| crystal | symmetry | system | functional | remark | result |
|---|---|---|---|---|---|
| ScZrSe | #129 | - | TM | doubtful: it includes the strain energy of another functional's geometry | E_f -1.07 eV/atom |
| fluorite-type HgF2 | - | conduction electrons | r2SCAN + spin-orbit coupling | - | S at carrier concentration 1e+18 cm⁻³ and T = 900 K -485 μV/K; S at carrier concentration 1e+19 cm⁻³ and T = 900 K -295 μV/K; S at carrier concentration 1e+20 cm⁻³ and T = 900 K -123 μV/K |
| Na2Sn(BO3)2 | #148 | - | r2SCAN meta-GGA | - | O NQCC (absolute value) 5.01 MHz; maximum oxygen nuclear quadrupole resonance (NQR) frequency 1.33 MHz |
| amorphous tantalum lanthanum oxide (Ta0.62La0.38O2.12) | - | - | r2SCAN+rVV10 | a learned potential made the glass | harmonic heat capacity at 100 K 0.139 J g⁻¹ K⁻¹; harmonic heat capacity at 150 K 0.198 J g⁻¹ K⁻¹; harmonic heat capacity at 200 K 0.242 J g⁻¹ K⁻¹; harmonic heat capacity at 250 K 0.276 J g⁻¹ K⁻¹; harmonic heat capacity at room temperature 0.300 J g⁻¹ K⁻¹; harmonic heat capacity at 400 K 0.332 J g⁻¹ K⁻¹ |
| V4SiTe4 | Pbam | - | r2SCAN+rVV10 | - | G 18.8 GPa; E 45.9 GPa; negative ratio of transverse to axial strain 0.22; crystallographic density Dx 5.91 g/cm3; hydrostatic bulk modulus 22.1 GPa; universal anisotropic index 3.1 |
| InGaTe3 | #9 | - | r2SCAN meta-GGA | - | compression modulus 24 GPa |
| BaSrTe2 | #160 | lattice parameters set to BaCaTe2 values | HSE06 hybrid DFT | - | calculated direct band gap 2.881 eV |
| Sb2SeS2 | C2/m | - | HSE06 + spin-orbit coupling | - | intrinsic S at 900 K -243 μV/K |